Simulation summary

A Pb dopant on a Nb site in cubic Laves phase NbCo2 (1 in 8) was studied in rSCAN (remark: doubtful: it includes the strain energy of another functional's geometry), where its substitutional energy equals 1.41 eV.